DFT results

[r2SCAN] W2NiPt (space group Pmmm): heat of formation = 0.0 eV per atom
[MACE-MPA-0 (machine-learned potential)] W2CoPt5 (space group Amm2): heat of formation = -0.2 eV per atom
[r2SCAN] RbHgBiBr6 (space group P312): heat of formation = -1.1 eV per atom
[LDA] W2Co3Al (space group P4/mmm) (remark: doubtful: it includes the strain energy of another functional's geometry): heat of formation = -0.3 eV per atom
[r2SCAN+D3(BJ)] MgAgAs (space group P4/nmm): heat of formation = -0.4 eV per atom
[r2SCAN] Li2YAtO6 (space group R-3): heat of formation = -1.8 eV per atom
[r2SCAN+rVV10] ZnIn2Se4 (space group P-42m): heat of formation = -0.7 eV per atom
[r2SCAN+rVV10] RbKTl2I8 (space group I-4): heat of formation = -0.8 eV per atom
[LDA] NbNiAl2 (space group I-4m2) (remark: doubtful: it includes the strain energy of another functional's geometry): heat of formation = -0.3 eV per atom
[r2SCAN+rVV10] Bi (space group I4_1/amd): heat of formation = 0.1 eV per atom
[r2SCAN] InTa3O9 (space group Pnma): heat of formation = -2.8 eV per atom
[r2SCAN] Ta3V3Ir2 (space group R32): heat of formation = -0.5 eV per atom
[HSE06] TiRu6Al5 (space group Cmmm) (remark: doubtful: it includes the strain energy of another functional's geometry): heat of formation = -0.9 eV per atom
[r2SCAN] Hg6S2TeSe3 (space group P1): heat of formation = -0.2 eV per atom
[LDA] Tl2AgBiCl6 (space group Fm-3m) (remark: doubtful: it includes the strain energy of another functional's geometry): heat of formation = -0.9 eV per atom
[r2SCAN] ZnO2 (space group Pa-3): heat of formation = -0.9 eV per atom; vs expt.: formation enthalpy -300 kJ/mol, or -1.04 eV/atom